| compound | symmetry | theory | result |
|---|---|---|---|
| tetragonal Na2GaBSe4 | No. 82 | r2SCAN | hole mass (in the ab plane) 0.81 m_e; hole mass (along c) 0.33 m_e |
| orthorhombic pentasodium aluminate (Na5AlO4) | No. 61 | r2SCAN | hole mass (along b) 13 m_e; hole mass (along a) 33 m_e |